Calculated properties

[DFT-r2SCAN] Ti2NiIr in No. 69: wavelength of the dip in R(λ) = 590 nm, minimum reflectance of the dip = 45 %
[PET-MAD-S 1.6 (machine-learned potential)] InAl3P2Sb2 in Cmm2: Voigt–Reuss–Hill shear modulus = 31.13 GPa, VRH Young's modulus = 79.75 GPa, isotropic Poisson ratio (VRH) = 0.281, estimated Vickers hardness (empirical correlation) = 4.701 GPa, isotropic aggregate VP = 5.046 km s⁻¹, speed of sound (shear waves, polycrystal) = 2.786 km s⁻¹
[r²SCAN+rVV10] NaSr4GaAs2Te3 in No. 14, neutral vacant Te site (Va_Te), Te-rich limit: E_f = 4.5 eV
[DFT-r2SCAN] Ce2Nd2O7 in No. 63: incompressibility = 155 GPa
[TM] Sc2Ti2BiSb in No. 107: N(E) within ~0.2 eV of EF = 1.097 states/eV per atom
[DFT-HSE06] CsAgGeF6 in No. 149: calculated direct gap Eg^dir = 5.08 eV, calculated band gap including spin-orbit coupling = 4.95 eV, calculated minimum direct band gap with spin-orbit coupling = 4.95 eV
[DFT-HSE06] AgAsP2Se6 in No. 148: calculated energy band gap of an isolated layer = 2.24 eV
[r²SCAN+U shifted to the HSE06 gap] Mn3O4F2 in P1: long-wavelength index of refraction = 2.46, electronic part of the relative permittivity (εel) = 6.06, refractive index at 589 nm = 2.70, optical birefringence (λ → ∞) = 0.159, optical birefringence at 589 nm = 0.231, direct absorption edge (α = 1 μm⁻¹) = 1.71 eV